{"formula": "cobalt niobium telluride (CoNbTe2)", "sg": "Pmna", "xc": "DFT-r2SCAN", "formation enthalpy [eV atom⁻¹]": -0.4}